We ran r2SCAN with HSE06 band edges on a nitrogen interstitial in layered hexagonal MgMoN$_2$ (in the growth limit that most favours this defect) (remark: further charges may be stable) and found that its formation energy (E$_F$ = E$_g$/2) is 5.77 eV.
We ran r2SCAN with HSE06 band edges on zinc on the sulfur site in tetragonal Zn$_3$BeS$_4$ (space group I$\bar{4}$2m) (in the growth limit that most favours this defect) and found that its formation energy (E$_F$ = E$_g$/2) is 3.19 eV.
When N on O's site in Na3SbO3 (space group I-43m) (in the growth that favours it most) is calculated with r2SCAN with HSE06 band edges (remark: further charges may be stable), the formation energy (E$_F$ = E$_g$/2) is 2.57 eV.
We ran r2SCAN with HSE06 band edges on N on S's site in B2CS (space group I-42d) (in the growth that favours it most) and found that its formation energy (E$_F$ = E$_g$/2) is 1.55 eV.
We ran r2SCAN+rVV10 with HSE06 band edges on an yttrium-for-cadmium substitution in monoclinic AgCdInSe$_3$ (space group Cm) (in the growth limit that most favours this defect) and found that its formation energy (E$_F$ = E$_g$/2) is 1.11 eV.
When a lithium-for-cadmium substitution in monoclinic Ag$_2$CdGeTeSe$_3$ (space group Cm) (in the growth limit that most favours this defect) is calculated with r2SCAN+rVV10 with HSE06 band edges, the formation energy (E$_F$ = E$_g$/2) is 0.30 eV.
We ran r2SCAN+rVV10 with HSE06 band edges on a tellurium interstitial in rhombohedral TeSe$_2$ (space group R$\bar{3}$m) (in the growth limit that most favours this defect) (remark: further charges may be stable) and found that its formation energy (E$_F$ = E$_g$/2) is 0.47 eV.
When a lithium-for-beryllium substitution in alpha-beryllium iodide (in equilibrium with the competing phases the host would decompose into) is calculated with r2SCAN+rVV10 with HSE06 band edges (remark: further charges may be stable), the formation energy (E$_F$ = E$_g$/2) is 0.45 eV.
When the hydrogen interstitial in monoclinic ScWN$_3$ (space group P2$_1$/m) (in the growth limit that most favours this defect) is calculated with r2SCAN with HSE06 band edges (remark: further charges may be stable), the formation energy (E$_F$ = E$_g$/2) is 0.12 eV.
When O vacancy in Li2W2O7 (space group P-1) (site 2i at 0.08 0.71 0.87, in the growth that favours it most) is calculated with r2SCAN with HSE06 band edges, the formation energy (E$_F$ = E$_g$/2) is 0.92 eV.
When an iron-for-indium substitution in orthorhombic BaIn$_2$Se$_4$ (space group Fddd) (32h position, fractional coordinates 0.09, 0.3, 0.25, optimal growth conditions for forming this defect) is calculated with r2SCAN+rVV10 with HSE06 band edges (remark: further charges may be stable), the formation energy (E$_F$ = E$_g$/2) is 0.36 eV.
When zinc on the selenium site in orthorhombic MgZnSe$_2$ (space group Pna2$_1$) (4a site at x = 0.07, y = 0.62, z = 0.37, growth conditions giving the lowest defect formation energy) is calculated with r2SCAN+rVV10 with HSE06 band edges (remark: further charges may be stable), the formation energy (E$_F$ = E$_g$/2) is 3.03 eV.
When a vanadium-for-tantalum substitution in tetragonal AgCu$_2$TaSe$_4$ (space group P$\bar{4}$2m) (in the growth limit that most favours this defect) is calculated with r2SCAN+rVV10 with HSE06 band edges, the formation energy (E$_F$ = E$_g$/2) is 0.24 eV.
When an oxygen-for-iodine substitution in monoclinic platinum triiodide (PtI$_3$) (space group C2/c) (8f site at (0.14, 0.1, 0.12), in equilibrium with the host's decomposition products) is calculated with r2SCAN+rVV10 with HSE06 band edges, the formation energy (E$_F$ = E$_g$/2) is 1.81 eV.
When a silicon-for-aluminum substitution in rhombohedral Ga$_4$AlSb$_5$ (space group R3m) (in the growth limit that most favours this defect) is calculated with r2SCAN+rVV10 with HSE06 band edges, the formation energy (E$_F$ = E$_g$/2) is 0.76 eV.
We ran r2SCAN with HSE06 band edges on an oxygen interstitial in thortveitite-type zinc diphosphate (in the growth limit that most favours this defect) (remark: further charges may be stable) and found that its formation energy (E$_F$ = E$_g$/2) is 1.64 eV.
We ran r2SCAN with HSE06 band edges on a fluorine interstitial in hexagonal lanthanum fluoride selenide (LaSeF) (space group P6$_3$/mmc) (in the growth limit that most favours this defect) and found that its formation energy (E$_F$ = E$_g$/2) is 2.40 eV.
We ran r2SCAN with HSE06 band edges on tantalum on the lithium site in LiNbO3-type lithium tantalate (in the growth limit that most favours this defect) (remark: further charges may be stable) and found that its formation energy (E$_F$ = E$_g$/2) is -4.52 eV.
We ran r2SCAN+rVV10 with HSE06 band edges on a missing carbon atom in triclinic C$_{16}$H$_{12}$N$_2$O$_8$ (space group P$\bar{1}$) (2i site, fractional coordinates 0.31, 0.14, 0.06, in equilibrium with the competing phases the host would decompose into) and found that its formation energy (E$_F$ = E$_g$/2) is 0.33 eV.
When a neodymium-for-lanthanum substitution in ZrCuSiAs-type LaZnAsO (space group P4/nmm) (in the growth limit that most favours this defect) is calculated with r2SCAN with HSE06 band edges, the formation energy (E$_F$ = E$_g$/2) is 0.02 eV.
We ran r2SCAN with HSE06 band edges on gallium on the aluminum site in rhombohedral Ga$_3$AlO$_6$ (space group R$\bar{3}$) (in the growth limit that most favours this defect) and found that its formation energy (E$_F$ = E$_g$/2) is 0.12 eV.
When a selenium-for-arsenic substitution in monoclinic Ba$_2$GeAs$_2$ (space group P2$_1$/c) (4e site, x = 0.24, y = 0.6, z = 0.66, in the growth limit that most favours the defect) is calculated with r2SCAN+rVV10 with HSE06 band edges (remark: further charges may be stable), the formation energy (E$_F$ = E$_g$/2) is 1.16 eV.
When a fluorine-for-selenium substitution in orthorhombic Cu$_2$CdGeTe$_2$Se$_2$ (space group Fmm2) (in the growth limit that most favours this defect) is calculated with r2SCAN+rVV10 with HSE06 band edges, the formation energy (E$_F$ = E$_g$/2) is 1.54 eV.
When a barium-for-gold substitution in hexagonal K$_5$AuP$_2$ (space group P6$_3$/mmc) (in the growth limit that most favours this defect) is calculated with r2SCAN+rVV10 with HSE06 band edges (remark: further charges may be stable), the formation energy (E$_F$ = E$_g$/2) is 1.57 eV.